We ran PET-OMat-S (machine-learned potential) on Co2Pt2Mo3Ta (space group Fmm2) (remark: without LO-TO splitting) and found that its ω_max(Γ) is 242 cm^-1.